Q: What does DFT (r2SCAN) give for Fe2AsP [Pmc2_1, no. 26]?
A: The maximum sphere-projected spin moment is 1.63 μB, the average spin splitting within 1 eV below the valence band maximum is 0.018 eV, the splitting between spin-up and spin-down bands averaged over the bottom 1 eV of empty states is 0.026 eV and the altermagnetic stabilisation energy, min E_other − min EAM is 39 meV per magnetic atom.

Q: What does r2SCAN+rVV10 give for PuHBr2 [P6_3/mmc, no. 194]?
A: The maximum sphere-projected spin moment is 4.31 μB.

Task: estimate the r2SCAN+U result for Cu3AgF7 [C2/m, no. 12].
Answer: maximum sphere-projected spin moment 0.80 μB

Task: estimate the DFT (r2SCAN) result for Ga9Fe2Ba [P6/mmm, no. 191].
Answer: maximum sphere-projected spin moment 1.38 μB

Q: What does DFT (r2SCAN) give for CrBaTeO6 [C2, no. 5]?
A: The maximum sphere-projected spin moment is 1.64 μB.

Task: estimate the DFT (r2SCAN) result for Ga9Fe2Ca [P6/mmm, no. 191].
Answer: maximum sphere-projected spin moment 1.20 μB

Task: estimate the DFT (r2SCAN) result for GaV4Ti [Cmmm, no. 65].
Answer: maximum sphere-projected spin moment 1.35 μB

Task: estimate the r2SCAN+U result for Cr3P4O14 [P-1, no. 2].
Answer: maximum sphere-projected spin moment 3.22 μB

Task: estimate the r2SCAN+U result for FeK3Te2O9 [P-3m1, no. 164].
Answer: maximum sphere-projected spin moment 4.02 μB

Q: What does r2SCAN+U give for Pd4Co3SrO12 [Im-3, no. 204]?
A: The maximum sphere-projected spin moment is 2.11 μB.

Q: What does DFT (r2SCAN) give for Al2GaCo5B2 [P4/mbm, no. 127]?
A: The maximum sphere-projected spin moment is 0.47 μB, the average spin splitting within 1 eV below the valence band maximum is 0.026 eV, the splitting between spin-up and spin-down bands averaged over the bottom 1 eV of empty states is 0.035 eV, the highest degree of spin polarisation of an electric current is 9 % and the altermagnetic stabilisation energy, min E_other − min EAM is -0.2 meV per magnetic atom.

Task: estimate the DFT (r2SCAN) result for Al8Cr4Yb [I4/mmm, no. 139].
Answer: maximum sphere-projected spin moment 2.95 μB and altermagnetic stabilisation energy, min E_other − min EAM -209 meV per magnetic atom

Q: What does DFT (r2SCAN) give for Ga3FeZr2 [P6_3/mmc, no. 194]?
A: The maximum sphere-projected spin moment is 2.71 μB and the altermagnetic stabilisation energy, min E_other − min EAM is -38 meV per magnetic atom.

Task: estimate the r2SCAN+rVV10 result for PuCuBaSe3 [Cmcm, no. 63].
Answer: maximum sphere-projected spin moment 4.80 μB

Q: What does r2SCAN+U give for CrTaO4 (chromium(III) tantalate) [P2/c, no. 13]?
A: The maximum sphere-projected spin moment is 2.44 μB.

Task: estimate the r2SCAN+rVV10 result for Gd5Bi3 [P63/mcm].
Answer: maximum sphere-projected spin moment 7.54 μB and altermagnetic stabilisation energy, min E_other − min EAM -83 meV per magnetic atom

Task: estimate the DFT (r2SCAN) result for Ag6RuF12 [R-3].
Answer: maximum sphere-projected spin moment 1.34 μB

Task: estimate the DFT (r2SCAN) result for MgZn2Rh3O8 [R-3m].
Answer: maximum sphere-projected spin moment 0.17 μB

Task: estimate the r2SCAN+rVV10 result for VNb2S6 [C2/m, no. 12].
Answer: maximum sphere-projected spin moment 1.61 μB

Task: estimate the r2SCAN+U result for Ti4CdCu3O12 [Im-3, no. 204].
Answer: maximum sphere-projected spin moment 0.69 μB

Task: estimate the r2SCAN+U result for RhFe3Zn2O8 [R-3m, no. 166].
Answer: maximum sphere-projected spin moment 4.01 μB

Q: What does DFT (r2SCAN) give for ScNiSrSe3 [Cmcm, no. 63]?
A: The maximum sphere-projected spin moment is 0.83 μB.

Q: What does DFT (r2SCAN) give for GaRuSc4 [P4/mmm, no. 123]?
A: The maximum sphere-projected spin moment is 0.44 μB.